First-principles data

HSE06 predicts that CsAm2Cl8 (C2/m) has a computed band gap in one spin channel of 5.71 eV.
HSE06 predicts that Sr2ZnNbO6 (C2/m) has a computed band gap in one spin channel of 5.44 eV.
HSE06 predicts that Sr2LaMn2O7 (I4mm) has a computed band gap in one spin channel of 3.85 eV.
HSE06 gives Mn3O5F (C2/m) a computed band gap in one spin channel of 3.39 eV.
HSE06 gives RbMnThS3 (Cmcm) a computed band gap in one spin channel of 3.00 eV.
HSE06 predicts that LiTcBr6 (C2/m) has a computed band gap in one spin channel of 2.19 eV.
HSE06 gives Ni2CoFe3(PO4)6 (R3) a computed band gap in one spin channel of 2.76 eV.
HSE06 predicts that Sr3Ru4O12 (I4/mmm) has a computed band gap in one spin channel of 1.73 eV.
HSE06 gives TlBa2F8 (Imm2) a computed band gap in one spin channel of 5.79 eV.
HSE06 gives SrAg4Br8 (R-3m) a computed band gap in one spin channel of 4.09 eV.
HSE06 gives Mg2CrTiN4 (P2/m) a computed band gap in one spin channel of 1.90 eV.
HSE06 predicts that Ba7Sc(BO3)6 (R-3) has a computed band gap in one spin channel of 6.31 eV.
HSE06 predicts that K3Pu2ZrS6 (C2/m) has a computed band gap in one spin channel of 3.39 eV.
HSE06 predicts that Ag3TiF8 (C222) has a computed band gap in one spin channel of 4.01 eV.
HSE06 predicts that FeTiIrO6 (P-31c) has a computed band gap in one spin channel of 2.58 eV.
HSE06 predicts that SrSc3(BO3)4 (R32) has a computed band gap in one spin channel of 6.72 eV.
HSE06 gives Cs2Cu3CrF12 (R-3m) a computed band gap in one spin channel of 4.69 eV.
HSE06 gives SrGaF6 (R-3m) a computed band gap in one spin channel of 9.40 eV.
HSE06 gives SrNiCmO4 (I4mm) a computed band gap in one spin channel of 3.62 eV.
HSE06 predicts that Ra2MgPaO6 (Fm-3m) has a computed band gap in one spin channel of 5.63 eV.
HSE06 gives Bi5Cu2O12 (C2/m) a computed band gap in one spin channel of 2.01 eV.
HSE06 predicts that Ba3InZr2O9 (P-3m1) has a computed band gap in one spin channel of 5.98 eV.
HSE06 predicts that Cu2MnInSe4 (I-42m) has a computed band gap in one spin channel of 2.11 eV.
HSE06 predicts that CoVSe2 (P-4m2) has a computed band gap in one spin channel of 2.24 eV.
HSE06 gives La4TcCl5 (C2/m) a computed band gap in one spin channel of 0.54 eV.